At the GGA-PBEsol level, L12 CrPt3 [Pm-3m] (-1.5% biaxial strain in the (110) plane) shows a density of states within about 0.2 eV of the Fermi level of 1.141 states/eV per atom, a mean Fermi velocity of 3.285 10⁵ m/s, a spin polarisation near the Fermi level of 57.21 %, a largest spin moment on one atom of 2.619 μB, a magnetocrystalline anisotropy (positive for an easy axis) of -0.352 meV/atom and a magnetocrystalline anisotropy per volume (positive for an easy axis) of -3.989 MJ/m³. In experiments on unstrained CrPt3 (Pm-3m), the ordered moment is 2.22 μB (for Cr, 300 K, ordered alloy). According to r²SCAN, NbAl10 [Fd-3m] has a shear modulus of 43.3 GPa, a Young's modulus of 113 GPa, a Poisson ratio of 0.30, a density of 3.10 g/cm³, a hydrostatic bulk modulus of 93.4 GPa and a universal anisotropy index of 2.0. According to ensemble Monte Carlo (on r2SCAN's valleys corrected by HSE06), Li3InP2 [I-42d] has a fall of the electrons' velocity between the field of its maximum and twice that field of 25 %, a maximum drift velocity of electrons of 1.24 10⁷ cm/s, a field at which electrons reach 90% of their maximum velocity of 93 kV/cm, an electron mobility along the field by Monte Carlo of 260 cm²/(V s), a field at the electrons' peak velocity of 140 kV/cm and a mean energy of electrons at 100 kV/cm of 0.107 eV. According to r²SCAN, Zr2IrPt3Si4 [P-4m2] has a mean Bader basin volume (Zr) of 14.1 Å³, a mean Bader basin volume (Ir) of 19.3 Å³, a mean Bader basin volume (Pt) of 23.2 Å³ and a mean Bader basin volume (Si) of 10.6 Å³. According to r2SCAN+rVV10 with HSE06 band edges, Se on As's site in K3AlAs2 [P-1] (site 2i at 0.13 0.91 0.54) has a transition level above valence band (+1/0) of 1.12 eV and a transition level below conduction band (+1/0) of 0.03 eV. According to r²SCAN, K2AlF5·H2O [Cmcm] has a formation energy of -2.9 eV/atom. At the a hydrogen-like model (on r2SCAN+rVV10's band mass) level, a Ga interstitial (Ga_i) in ordered In0.75Ga0.25Sb [P-43m] (remark: a hydrogen-like estimate) shows a defect's donor level, below the conduction-band bottom of 0.00 eV and a defect's deepest level, from the nearer band edge of 0.00 eV. According to r2SCAN+rVV10, C14H12Fe2N2O6 [P21/c] has a mean Bader basin volume (N) of 10.7 Å³, a mean Bader basin volume (H) of 6.7 Å³, a mean Bader basin volume (Fe) of 9.2 Å³, a mean Bader basin volume (C) of 10.0 Å³ and a mean Bader basin volume (O) of 19.9 Å³.